1. LiInAs (lithium indium arsenide) in P$\bar{3}$m1: HSE06 theoretical smallest direct gap 0.493 eV, orientationally averaged effective hole mass (harmonic average) 0.112 m_0
2. InGaPSb in P3m1, [0001]–[1$\bar{1}$00] shear strain: +6.75%: HISS theoretical smallest direct gap 0.895 eV, strain energy E$_s$ 11.55 meV/atom, τ$_{shear}$ 2.038 GPa
3. carbon in C2/m, uniaxial strain ∥ [100]: -0.5%: HSE06 theoretical smallest direct gap 5.855 eV, orientationally averaged effective hole mass (harmonic average) 0.487 m_0 [experiment: C (diamond, Fd-3m): hole mass = 1.1 m_e (single crystal, 1e+16 carriers per cm³, 300 K, type IIb, p-type, optical); unstrained C (diamond): smallest direct gap = 7.3 eV (E0' transition)]
4. ytterbium orthotantalate in I4$_1$/amd: DD-r2SCANH (remark: 4f levels left out) theoretical smallest direct gap 7.097 eV